Computed values

At the r2SCAN+rVV10 level, the (20$\bar{3}$) facet of Bi$_2$AsS$_2$ [C2/m] (S-terminated, with S and As beneath) shows a mean in-plane tensile surface stress of 0.2 N/m. At the DFT (r2SCAN) level, the (10$\bar{1}$0) facet of Al$_3$NiNb$_2$ [P6$_3$/mmc] (Nb$_2$Al-terminated, with 2 Al beneath) shows a mean in-plane tensile surface stress of 1.2 N/m. At the DFT (r2SCAN) level, the (10$\bar{1}$0) facet of C14 Fe$_2$Hf [P6$_3$/mmc] (Hf$_2$Fe-terminated, with 2 Fe beneath) shows a mean in-plane tensile surface stress of 2.5 N/m. At the DFT (r2SCAN) level, the (001) surface of Ca3CrN3 [Cmcm] (ending in Ca3CrN3 over Ca3CrN3) shows a mean in-plane tensile surface stress of 1.3 N/m.